Simulation summary

BaMn3Cr4O12 (Im-3) was studied in r²SCAN+U (remark: metallic, and in good metals electrons carry most of the heat), where its bulk over shear modulus equals 2.19, its longitudinal sound speed equals 7.73 km/s, its transverse sound speed equals 4.12 km/s, its mean sound speed equals 4.60 km/s, its Debye temperature equals 631 K and its minimum lattice thermal conductivity equals 1.9 W/(m K).
Sn₂CrHf₆ (P-62m) was studied in r2SCAN meta-GGA (remark: metallic, and in good metals electrons carry most of the heat), where its bulk over shear modulus equals 3.19, its longitudinal sound speed equals 3.67 km/s, its transverse sound speed equals 1.72 km/s, its mean sound speed equals 1.94 km/s, its Debye temperature equals 209 K and its minimum lattice thermal conductivity equals 0.52 W/(m K).
SnInPt (F-43m) was studied in r2SCAN meta-GGA (remark: metallic, and in good metals electrons carry most of the heat), where its bulk over shear modulus equals 3.21, its longitudinal sound speed equals 3.78 km/s, its transverse sound speed equals 1.77 km/s, its mean sound speed equals 2.00 km/s, its Debye temperature equals 212 K and its minimum lattice thermal conductivity equals 0.52 W/(m K).
AlFeMn₂C (P4/mmm) was studied in r2SCAN meta-GGA (remark: metallic, and in good metals electrons carry most of the heat), where its bulk over shear modulus equals 1.65, its longitudinal sound speed equals 6.58 km/s, its transverse sound speed equals 3.81 km/s, its mean sound speed equals 4.23 km/s, its Debye temperature equals 551 K and its minimum lattice thermal conductivity equals 1.5 W/(m K).